Calculated properties

[r2SCAN] LuPdAl (P6̄2m): volume of the conventional unit cell (9 atoms) = 170.1 Å³
[r2SCAN] PtCo₂CuAl₄ (R3̄m): cell volume V (hexagonal axes, 24 atoms) = 297.9 Å³, volume per atom = 12.41 Å³
[PET-OMAD-S (machine-learned potential)] AlSe (I4/mmm): conventional cell volume = 157.0 Å³, number of formula units Z = 4
[r2SCAN] TaCu₈ (I4/mmm): conventional cell volume (18 atoms) = 223.4 Å³
[r2SCAN] WCrRhIr (Pmmm): volume of the conventional unit cell (4 atoms) = 55.96 Å³
[rVV10] IF₅ (Cmc2₁): cell volume = 385.1 Å³, number of atoms in the cell = 24
[PET-OMat-S (machine-learned potential)] BaLaNi₂As₂ (P3̄m1): unit cell volume = 135.3 Å³, number of atoms in the cell = 6, volume per atom = 22.55 Å³
[HSE06] Mn3As2O8 (P-1) (remark: not the ground state): unit-cell volume (Z = 1) = 172.7 Å³
[r2SCAN] Ru(CO)2(CN)2 (R-3m): cell volume V (hexagonal axes) = 1656 Å³, number of atoms in the cell = 81
[MACE-MPA-0 (machine-learned potential)] cubic perovskite RbMnCl₃: cell volume V (5 atoms) = 131.6 Å³
[revPBE] TaTiN₂ (P4/mmm): conventional cell volume (4 atoms) = 41.44 Å³
[PBE+D3(BJ)] Sb₄S₃Te₃ (C2/m): volume of the conventional unit cell = 564.7 Å³, number of atoms in the cell = 20
[GFN1-xTB (tight binding)] Cu (Fm-3m): cell volume (4 atoms) = 55.85 Å³
[r2SCAN] PdAsTe (P2₁3): conventional cell volume = 258.2 Å³, number of formula units Z = 4, volume per atom = 21.52 Å³
[r2SCAN+rVV10+SOC] Mg₃ZnSe₄ (I4̄2m): cell volume V = 401.9 Å³, number of formula units Z = 2, volume per atom = 25.12 Å³
[r2SCAN+SOC] FrKF₂ (R3̄m): volume of the unit cell (hexagonal axes, 12 atoms) = 284.3 Å³